According to PBE, wurtzite indium nitride has a conventional cell volume of 63.95 Å³ and a number of formula units Z of 2.

At the MACE-MPA-0 (machine-learned potential) level, HfFeRhTl (F-43m, cubic) shows a cell volume of 266.4 Å³ and a number of formula units Z of 4.

According to PBE, arsenic (Pm-3m, cubic) has a cell volume of 20.40 Å³ and a number of atoms in the cell of 1.

According to PET-MAD-S 1.6 (machine-learned potential), Li2CdSnTe3Se (Cm) has a unit cell volume (16 atoms) of 496.1 Å³.

According to HSE06, Sr3P4 (Fdd2, orthorhombic) has a unit-cell volume (56 atoms) of 1456 Å³.

At the r²SCAN level, SrMn2Sb2 (I4_1md, tetragonal) shows a unit cell volume of 567.2 Å³, a number of formula units Z of 4 and a volume per atom of 28.36 Å³.

At the SevenNet-0 (machine-learned potential) level, Al2InGaP3As (Cm) shows a unit cell volume of 364.2 Å³ and a number of formula units Z of 2.

According to MACE-MPA-0 (machine-learned potential), Cs3NbSe3Te (R3m) has a conventional cell volume (hexagonal axes) of 1049 Å³ and a number of formula units Z of 3.

At the r²SCAN level, LiPtH (P4/mmm) shows a cell volume V of 30.46 Å³ and a number of formula units Z of 1.

According to PBEsol, NdThP3Se (P2_1/m, monoclinic) has a unit-cell volume of 532.1 Å³, a number of atoms in the cell of 24 and a volume per atom of 22.17 Å³.

According to PBE+D3(BJ), arsenic trioxide (Pccn, orthorhombic) has a unit cell volume of 309.1 Å³ and a number of formula units Z of 4.

According to PBEsol, LiYPtPb (F-43m, cubic) has a volume of the unit cell (16 atoms) of 305.8 Å³.

According to r²SCAN, Y3CdN (Imma, orthorhombic) has a cell volume (20 atoms) of 446.2 Å³.

At the r²SCAN level, BaPdP2 (Cmcm, orthorhombic) shows a unit cell volume of 367.7 Å³ and a number of atoms in the cell of 16.

At the PBE level, Cs3RbPt2Cl12 (P-4m2, tetragonal) shows a cell volume V of 580.4 Å³ and a number of formula units Z of 1.

At the SevenNet-0 (machine-learned potential) level, Mo3N2 (R-3m, rhombohedral) shows a conventional cell volume (hexagonal axes) of 170.9 Å³, a number of formula units Z of 3 and a volume per atom of 11.40 Å³.